Formula & Functional & Remark & Young's modulus (Y) [GPa] & Mean coordination number ⟨r⟩ & Mean nearest-neighbour bond distance [Å] & Formation energy E$_{f}$ [eV per atom] & Hydrostatic stress (compression positive) [GPa] \\
\hline
C$_{68}$H$_{32}$ glass (1.969 g/cc) & r²SCAN+rVV10 & a learned potential made the glass & 152.599 & 3.251 & 1.440 & 0.223 & 6.040 \\